Q: What does r2SCAN give for Co2NiGa8 [Cmmm]?
A: The real part of the relative permittivity at 633 nm is 0.65 and the imaginary part of the relative permittivity at 633 nm is 15.

Q: What does HSE06 give for Sc5Rh [C2/m]?
A: The ΔH$_{f}$ is -0.40 eV/atom.

Task: estimate the HSE06 result for FrCuCl6 [P-1].
Answer: calculated direct band gap 1.96 eV, calculated fundamental gap including spin–orbit effects 1.78 eV and calculated direct gap E$_{g}$,dir with spin-orbit coupling included 1.95 eV

Task: estimate the HSE06 result for barium indate (Ba$_{2}$In$_{2}$O$_{5}$) [I$\bar{4}$2m].
Answer: electronic dielectric constant 3.86, refractive index 1.96, linear birefringence 0.027, sub-bandgap reflectance 0.106 and electronic polarizability α$_{e}$ 18.2 Å³ per formula unit

Q: What does r2SCAN give for Ru$_{3}$ThSi$_{2}$ [P6/mmm]?
A: The average interband ε₂ between 800 and 2500 nm is 32.

Task: estimate the r2SCAN result for NiLaGe$_{2}$ [Cmcm].
Answer: R(450 nm) 42 %, R(550 nm) 47 %, R(633 nm) 47 % and R(650 nm) 47 %

Task: estimate the r2SCAN result for MnMoCo2 [P4/mmm] (remark: doubtful).
Answer: atomic volume 12.4 Å³/atom

Q: What does r2SCAN give for InPtBa$_{2}$O$_{6}$ [Fm$\bar{3}$m]?
A: The R(450 nm) is 20 %, the R(550 nm) is 14 %, the R(633 nm) is 16 % and the R(650 nm) is 17 %.

Task: estimate the r²SCAN with the coupling to phonons result for Pt$_{7}$Ho$_{3}$Ge$_{4}$ [C2/m].
Answer: electronic specific heat coefficient γ calculated with r2SCAN 20.58 mJ/(mol K²)

Q: What does HSE06 + SOC give for hole-type charge carriers in AuAgY$_{2}$O$_{4}$ [P$\bar{6}$m2]?
A: The 600 K Seebeck coefficient when doped to 1e+18 carriers per cubic centimeter is 776 uV/K, the 600 K Seebeck coefficient when doped to 1e+19 carriers per cubic centimeter is 577 uV/K, the 600 K Seebeck coefficient when doped to 1e+20 carriers per cubic centimeter is 378 uV/K and the 600 K Seebeck coefficient when doped to 1e+21 carriers per cubic centimeter is 170 uV/K.

Task: estimate the r2SCAN result for InNi$_{2}$Y [Pmma].
Answer: atomic volume 17.6 Å³/atom

Q: What does r2SCAN give for Ni$_{2}$Y$_{3}$Ge$_{3}$ [Cmcm]?
A: The average interband ε₂ between 800 and 2500 nm is 26.